r2SCAN meta-GGA run on Li2SiO3 (Cmc21) (remark: signs depend on the cell's orientation) finished: linear EO (Pockels) coefficient r33 = 2.15 pm/V, linear EO (Pockels) coefficient r42 = -0.51 pm/V, linear EO (Pockels) coefficient r23 = -0.24 pm/V, linear EO (Pockels) coefficient r51 = -0.23 pm/V, linear EO (Pockels) coefficient r13 = -0.03 pm/V
HSE06 with spin–orbit coupling run on Mg2Al2Te2Se3 (P-3m1), valence-band holes finished: Seebeck coefficient α for a doping density of 1e+18/cm³ at 900 K = 691 μV/K, Seebeck coefficient α for a doping density of 1e+19/cm³ at 900 K = 494 μV/K, Seebeck coefficient α for a doping density of 1e+20/cm³ at 900 K = 304 μV/K, Seebeck coefficient α for a doping density of 1e+21/cm³ at 900 K = 141 μV/K
r2SCAN meta-GGA run on Sc6GaSb2 (P-62m) finished: calculated Eg (with SOC) = 0.00 eV
r2SCAN meta-GGA run on MgHgSi2As4 (I-4), at 600 K finished: ω at 50% κph accumulation = 31 cm^-1, ω at 90% κph accumulation = 127 cm^-1
r2SCAN meta-GGA run on Y2ScCuAl3Ge2 (Amm2) finished: Al 3p PDOS per atom integrated over occupied states = 2.3, Al 3p-band center vs. EF (occupied states) = -3.54 eV, Ge 4s PDOS per atom integrated over occupied states = 1.3, Ge 4s-band center vs. EF (occupied states) = -9.10 eV, Ge 4p PDOS per atom integrated over occupied states = 3.1, Ge 4p-band center vs. EF (occupied states) = -3.05 eV
r2SCAN meta-GGA run on Hf2Si contact to Si (111), with segregated Sb finished: interfacial energy σ = 1.02 J/m2
r2SCAN meta-GGA run on NaLiSr2H6 (Fm-3m) finished: E above hull = 75 meV/atom, cohesive energy = 2.51 eV per atom, mass per unit volume = 2.87 g/cm3
r2SCAN meta-GGA run on Th3P4-type Nd3S4 finished: imaginary part of the dielectric constant due to interband transitions at 3 eV = 0.92, imaginary part of the dielectric constant due to interband transitions at 5 eV = 10
HSE06 hybrid DFT run on AgAsO3 (Fd-3m) finished: calculated Eg^dir = 1.20 eV, calculated Eg (with SOC) = 1.07 eV
r2SCAN meta-GGA run on InF3 (R-3c), (0001) surface, ending in half a plane of F over In finished: height of occupied surface states above the valence-band maximum (VBM) = 1.35 eV, direction-averaged surface stress (tensile positive) = 0.6 N/m
r2SCAN+rVV10 run on WS2/MoxW1−xSe2 (x = 0.5) vdW heterojunction finished: areal binding energy = 17.64 meV/Å^2, interface spacing = 3.495 Å, interface dipole potential step = 0.019 eV
r2SCAN meta-GGA run on MgB2C2 (Pnnm) finished: shortest B–C bond length = 1.57 Å, shortest Mg–C bond length = 2.32 Å
r2SCAN+rVV10 run on NiRhAl2 (P4/mmm), (103) facet, no spin finished: surface energy σ = 2.32 J/m2
HSE06 with spin–orbit coupling run on Si1−xGex (x = 0.96875)/GaAs interface, (110) orientation, at the in-plane lattice constant of GaAs (remark: this method failed a lab check: barrier for electrons) finished: conduction-band offset (second layer minus the first layer) = 0.016 eV
r2SCAN+rVV10 with HSE06 band edges run on CdBr2/Bi2Se3 vdW heterojunction (remark: this method failed a lab check: barrier for holes) finished: valence-band offset (bottom layer minus the top layer) = 1.57 eV
r2SCAN with spin–orbit coupling run on V2O5 (C2/m), valence-band holes finished: Seebeck coefficient α for a doping density of 1e+18/cm³ at 900 K = 848 μV/K, Seebeck coefficient α for a doping density of 1e+19/cm³ at 900 K = 650 μV/K, Seebeck coefficient α for a doping density of 1e+20/cm³ at 900 K = 452 μV/K, Seebeck coefficient α for a doping density of 1e+21/cm³ at 900 K = 254 μV/K
r2SCAN meta-GGA run on PtCuZn6 (R-3m) finished: imaginary part of the dielectric constant due to interband transitions at 3 eV = 13, imaginary part of the dielectric constant due to interband transitions at 5 eV = 5.6
DFT (PBEsol) run on SrP4 (P21/c) finished: incompressibility = 46 GPa
r2SCAN meta-GGA run on Ca2PbOsO6 (R3) finished: O 2p PDOS per atom integrated over occupied states = 5.0, O 2p-band center vs. EF (occupied states) = -3.66 eV
DFT (PBEsol) run on PdSbAs (Pmn21), +0.8% biaxial strain in the (001) plane finished: wavenumber of the lowest-lying optical phonon at the Brillouin zone centre (negative if imaginary) = 78.56 cm^-1
r2SCAN meta-GGA run on Ti2TaMo (F-43m) finished: d ln μ/d ln V of the magnetic moment μ = 1.21
r2SCAN+U run on MoF3 (R-3c), (01-12) surface (remark: may be polar) finished: surface energy σ = 1.10 J/m2
r2SCAN with HSE06 band edges run on CaO2 (C2/c), N on O's site, in equilibrium with the phases into which the crystal would decompose finished: defect formation energy of the +1 charge state for EF at the valence band edge = 3.05 eV, defect formation energy of the 0 charge state for EF at the valence band edge = 4.73 eV, defect formation energy of the -1 charge state for EF at the valence band edge = 7.58 eV
DFT (PBEsol) run on Ta2Zr2Ru (I4/mmm) finished: elastic stiffness constant C33 = 110.5 GPa, elastic stiffness constant C44 = 78.41 GPa, ħω_p (directional average) = 4.636 eV, intraband plasma energy for polarisation parallel to the basal plane = 5.275 eV, free-carrier plasma energy in the c direction = 2.973 eV, direction-averaged ρλ = 9.505 10⁻¹⁶ Ω m²
r2SCAN+U run on Sr3Fe2PtO9 (P-3m1) finished: DOS(EF) = 0.36 per eV per atom
r2SCAN meta-GGA run on marcasite-type RuN2 finished: single-axis rms displacement u_rms (Ru, 0 K) = 0.030 Å, single-axis rms displacement u_rms (N, 0 K) = 0.049 Å
r2SCAN+U run on La3Al2CrO9 (P-3m1) finished: basal-plane hole effective mass = 4.0 m_0
r2SCAN meta-GGA run on Ta2Te2Se (P21/m) finished: formation enthalpy = -0.53 eV per atom
HSE06 hybrid DFT run on BePbSb2 (I-42d), -1% biaxial strain in the (100) plane finished: density of states within about 0.2 eV of the Fermi energy = 0.039 states/eV per atom, E_strain = 1.523 meV/atom, half-trace of the in-plane stress tensor (compression negative) = -0.842 GPa
r2SCAN+rVV10 run on Ag2HgSiTe4 (I-42m) finished: mean atoms-in-molecules (AIM) basin volume for Ag = 24.9 Å³, mean atoms-in-molecules (AIM) basin volume for Hg = 29.9 Å³, mean atoms-in-molecules (AIM) basin volume for Si = 16.9 Å³, mean atoms-in-molecules (AIM) basin volume for Te = 37.9 Å³
r2SCAN meta-GGA run on PdCuAl3 (P3m1) finished: incompressibility = 128 GPa
r2SCAN+rVV10 run on K4U3ZrS8 (R-3m) finished: calculated Eg (with SOC) = 0.00 eV